1. TaV3Ru4 (space group Im-3m): DFT (r2SCAN) density 10.83 g/cm³, energy above competing phases 64 meV/atom, cohesive energy 6.21 eV/atom, states at Fermi level 1.02 per eV per atom
2. La4Bi2S9 (100) (space group Pnma), terminated by a half layer of S over S, La, BiS, Bi, S, S, S, S, La, La, La, S, S, S, S, La, La, La, S, S, S, S, Bi, BiS, La, S, 2 S and S, from the bulk band edges: r²SCAN+rVV10 surface electron affinity 4.55 eV